r²SCAN+U+rVV10 run on CsMn2GeI8 [C2/m] finished: energy above hull (E_hull) = 115 meV atom⁻¹, density of states at the Fermi energy = 0.14 per eV per atom, band value of the electronic specific heat coefficient = 3.8 mJ/(mol K²), density ρ = 4.49 g/cm^3, ΔEf with SOC = -0.712 eV atom⁻¹
DFT (r2SCAN) run on Ag3O2(SeO4) [Cmc2_1] finished: energy above hull (E_hull) = 87 meV atom⁻¹, cohesive energy (E_coh) = 3.14 eV atom⁻¹, density of states at the Fermi energy = 0.17 per eV per atom, band value of the electronic specific heat coefficient = 4.1 mJ/(mol K²), density ρ = 5.87 g/cm^3
DFT (r2SCAN) run on Sc3Au4Si2 [C2/m] finished: energy above hull (E_hull) = 82 meV atom⁻¹, cohesive energy (E_coh) = 4.65 eV atom⁻¹, density of states at the Fermi energy = 0.38 per eV per atom, band value of the electronic specific heat coefficient = 8.01 mJ/(mol K²), density ρ = 9.95 g/cm^3, ΔEf with SOC = -0.781 eV atom⁻¹
DFT (r2SCAN) run on Sc2Zn3Ge [Fmmm] finished: energy above hull (E_hull) = 49 meV atom⁻¹, cohesive energy (E_coh) = 3.25 eV atom⁻¹, density of states at the Fermi energy = 0.46 per eV per atom, band value of the electronic specific heat coefficient = 6.54 mJ/(mol K²), density ρ = 5.81 g/cm^3
DFT (r2SCAN) run on CaZnAl [R-3m] finished: energy above hull (E_hull) = 2 meV atom⁻¹, cohesive energy (E_coh) = 2.72 eV atom⁻¹, density of states at the Fermi energy = 0.42 per eV per atom, band value of the electronic specific heat coefficient = 3.00 mJ/(mol K²), density ρ = 3.61 g/cm^3
r²SCAN+rVV10 run on Rb4DyU3S8 [R-3m] finished: energy above hull (E_hull) = 0.0 meV atom⁻¹, density of states at the Fermi energy = 0.08 per eV per atom, band value of the electronic specific heat coefficient = 3.0 mJ/(mol K²), density ρ = 5.47 g/cm^3, total magnetic moment without the 4f contribution = 9 μB per formula unit
DFT (r2SCAN) run on Ti3MnFe2 [P4/mmm] finished: energy above hull (E_hull) = 10 meV atom⁻¹, cohesive energy (E_coh) = 4.62 eV atom⁻¹, density of states at the Fermi energy = 0.36 per eV per atom, band value of the electronic specific heat coefficient = 5.04 mJ/(mol K²), density ρ = 6.65 g/cm^3
DFT (r2SCAN) run on La2Pt4Zn3Ga [P-4m2] finished: energy above hull (E_hull) = 25 meV atom⁻¹, cohesive energy (E_coh) = 4.70 eV atom⁻¹, density of states at the Fermi energy = 0.46 per eV per atom, band value of the electronic specific heat coefficient = 10.9 mJ/(mol K²), density ρ = 11.41 g/cm^3, ΔEf with SOC = -0.896 eV atom⁻¹
DFT (r2SCAN) run on Ca6Sn2P [P-62m] finished: energy above hull (E_hull) = 109 meV atom⁻¹, cohesive energy (E_coh) = 3.27 eV atom⁻¹, density of states at the Fermi energy = 0.37 per eV per atom, band value of the electronic specific heat coefficient = 7.92 mJ/(mol K²), density ρ = 3.16 g/cm^3, ΔEf with SOC = -0.778 eV atom⁻¹
DFT (r2SCAN) run on La3Ag4Sn2Ge2 [Immm] finished: energy above hull (E_hull) = 0.0 meV atom⁻¹, cohesive energy (E_coh) = 4.07 eV atom⁻¹, density of states at the Fermi energy = 0.25 per eV per atom, band value of the electronic specific heat coefficient = 6.5 mJ/(mol K²), density ρ = 7.83 g/cm^3, ΔEf with SOC = -0.656 eV atom⁻¹
DFT (r2SCAN) run on Sc4AlC2Bi [P-6m2] finished: energy above hull (E_hull) = 78 meV atom⁻¹, cohesive energy (E_coh) = 5.30 eV atom⁻¹, density of states at the Fermi energy = 0.33 per eV per atom, band value of the electronic specific heat coefficient = 6.16 mJ/(mol K²), density ρ = 5.00 g/cm^3, ΔEf with SOC = -0.642 eV atom⁻¹
DFT (r2SCAN) run on CrMn2Zn [P4/mmm] finished: energy above hull (E_hull) = 9 meV atom⁻¹, cohesive energy (E_coh) = 2.92 eV atom⁻¹, density of states at the Fermi energy = 0.51 per eV per atom, band value of the electronic specific heat coefficient = 4.80 mJ/(mol K²), density ρ = 6.66 g/cm^3
DFT (r2SCAN) run on Y3Sc [Imm2] finished: energy above hull (E_hull) = 35 meV atom⁻¹, cohesive energy (E_coh) = 4.06 eV atom⁻¹, density of states at the Fermi energy = 0.87 per eV per atom, band value of the electronic specific heat coefficient = 8.20 mJ/(mol K²), density ρ = 4.11 g/cm^3
DFT (r2SCAN) run on Hf2Ni3Ag [P4mm] finished: energy above hull (E_hull) = 105 meV atom⁻¹, cohesive energy (E_coh) = 5.24 eV atom⁻¹, density of states at the Fermi energy = 0.39 per eV per atom, band value of the electronic specific heat coefficient = 5.46 mJ/(mol K²), density ρ = 11.8 g/cm^3, ΔEf with SOC = -0.318 eV atom⁻¹
DFT (r2SCAN) run on Mo4ZnAlC2 [P-6m2] finished: energy above hull (E_hull) = 97 meV atom⁻¹, cohesive energy (E_coh) = 5.45 eV atom⁻¹, density of states at the Fermi energy = 0.43 per eV per atom, band value of the electronic specific heat coefficient = 8.08 mJ/(mol K²), density ρ = 7.86 g/cm^3
DFT (r2SCAN) run on YbFeNiGe2 [I-4m2] finished: energy above hull (E_hull) = 41 meV atom⁻¹, cohesive energy (E_coh) = 4.30 eV atom⁻¹, density of states at the Fermi energy = 0.92 per eV per atom, band value of the electronic specific heat coefficient = 10.85 mJ/(mol K²), density ρ = 8.81 g/cm^3, ΔEf with SOC = -0.494 eV atom⁻¹
r²SCAN+rVV10 run on Ac3GeSe2 [Immm] finished: energy above hull (E_hull) = 0.0 meV atom⁻¹, cohesive energy (E_coh) = 5.35 eV atom⁻¹, density of states at the Fermi energy = 0.31 per eV per atom, band value of the electronic specific heat coefficient = 4.32 mJ/(mol K²), density ρ = 7.74 g/cm^3, ΔEf with SOC = -1.847 eV atom⁻¹
DFT (r2SCAN) run on Ca3Cu4Zn2 [C2/m] finished: energy above hull (E_hull) = 43 meV atom⁻¹, cohesive energy (E_coh) = 2.90 eV atom⁻¹, density of states at the Fermi energy = 0.48 per eV per atom, band value of the electronic specific heat coefficient = 10.08 mJ/(mol K²), density ρ = 4.75 g/cm^3
DFT (r2SCAN) run on Y2ZrPd5Al2 [P4/mbm] finished: energy above hull (E_hull) = 81 meV atom⁻¹, cohesive energy (E_coh) = 4.99 eV atom⁻¹, density of states at the Fermi energy = 0.59 per eV per atom, band value of the electronic specific heat coefficient = 13.9 mJ/(mol K²), density ρ = 7.73 g/cm^3
DFT (r2SCAN) run on MnNiRuGe [F-43m] finished: energy above hull (E_hull) = 44 meV atom⁻¹, cohesive energy (E_coh) = 4.80 eV atom⁻¹, density of states at the Fermi energy = 0.27 per eV per atom, band value of the electronic specific heat coefficient = 2.52 mJ/(mol K²), density ρ = 9.25 g/cm^3
DFT (r2SCAN) run on Ag2NbVS4 [P-6m2] finished: energy above hull (E_hull) = 16 meV atom⁻¹, cohesive energy (E_coh) = 4.46 eV atom⁻¹, density of states at the Fermi energy = 0.06 per eV per atom, band value of the electronic specific heat coefficient = 1.20 mJ/(mol K²), density ρ = 5.49 g/cm^3
DFT (r2SCAN) run on SrGa7 [C2/m] finished: energy above hull (E_hull) = 135 meV atom⁻¹, cohesive energy (E_coh) = 2.87 eV atom⁻¹, density of states at the Fermi energy = 0.22 per eV per atom, band value of the electronic specific heat coefficient = 4.16 mJ/(mol K²), density ρ = 5.66 g/cm^3
r²SCAN+rVV10 run on Sn3IrS8 [C2/m] finished: energy above hull (E_hull) = 35 meV atom⁻¹, cohesive energy (E_coh) = 4.04 eV atom⁻¹, density of states at the Fermi energy = 0.40 per eV per atom, band value of the electronic specific heat coefficient = 11.3 mJ/(mol K²), density ρ = 5.29 g/cm^3, ΔEf with SOC = -0.486 eV atom⁻¹
DFT (r2SCAN) run on Ta4CP2 [P-62m] finished: energy above hull (E_hull) = 72 meV atom⁻¹, cohesive energy (E_coh) = 7.42 eV atom⁻¹, density of states at the Fermi energy = 0.48 per eV per atom, band value of the electronic specific heat coefficient = 7.91 mJ/(mol K²), density ρ = 13.23 g/cm^3, ΔEf with SOC = -0.815 eV atom⁻¹